{"compound": "KScTi2O6", "space_group": "Fm-3m, No. 225", "method": "DFT-LDA", "lowest ω_opt(Γ) (< 0 if imaginary) [1/cm]": -346.5}
{"compound": "ScTi2FeO6", "space_group": "R3", "method": "MACE-MPA-0 (machine-learned potential)", "lowest ω_opt(Γ) (< 0 if imaginary) [1/cm]": 130.3}
{"compound": "NaYS2", "space_group": "R-3m, No. 166", "system": "at the lattice parameters of NaInS2", "method": "PET-OMAD-S (machine-learned potential)", "lowest ω_opt(Γ) (< 0 if imaginary) [1/cm]": 141.9}
{"compound": "RuAl2", "space_group": "I4/mmm, No. 139", "method": "MACE-MPA-0 (machine-learned potential)", "lowest ω_opt(Γ) (< 0 if imaginary) [1/cm]": 228.6}
{"compound": "TaRe", "space_group": "Cmmm, No. 65", "method": "DFT-LDA", "lowest ω_opt(Γ) (< 0 if imaginary) [1/cm]": 140.6}
{"compound": "Cs2GeCl6", "space_group": "Fm-3m", "method": "GGA-PBEsol", "lowest ω_opt(Γ) (< 0 if imaginary) [1/cm]": 49.73, "isotropic average of the lattice thermal conductivity tensor at room temperature [W/(m·K)]": 0.509, "isotopically pure lattice thermal conductivity κ_pure at room temperature, averaged over x, y and z [W/(m·K)]": 0.513}
{"compound": "TiMoC", "space_group": "I-4m2, No. 119", "method": "GGA-PBEsol", "lowest ω_opt(Γ) (< 0 if imaginary) [1/cm]": 161.8, "phonon-limited in-plane resistivity ρ_ab at room temperature [micro-ohm cm]": 42.68, "c-axis ρ_e-ph at room temperature [micro-ohm cm]": 41.50, "λ_ep": 0.381, "electronic MFP λ_e (T = 300 K) [nm]": 3.870}
{"compound": "NiSi2", "space_group": "Fm-3m", "system": "at 4 GPa", "method": "DFT-LDA", "lowest ω_opt(Γ) (< 0 if imaginary) [1/cm]": 328.4}
{"compound": "Na2HgI4", "space_group": "P-42m, No. 111", "method": "PET-OMat-S+D3(BJ) (machine-learned potential)", "remark": "doubtful: it relaxed to a cell whose proportions differ from the given one's by over 8%", "lowest ω_opt(Γ) (< 0 if imaginary) [1/cm]": -37.58}
{"compound": "NaSrSb", "space_group": "P-62m", "method": "GGA-PBEsol", "lowest ω_opt(Γ) (< 0 if imaginary) [1/cm]": 77.28}
{"compound": "Hg2SeTe", "space_group": "P-4m2", "method": "GGA-PBEsol", "lowest ω_opt(Γ) (< 0 if imaginary) [1/cm]": 17.63}
{"compound": "Y2C", "space_group": "R-3m, No. 166", "method": "r2SCAN meta-GGA", "lowest ω_opt(Γ) (< 0 if imaginary) [1/cm]": 129.2}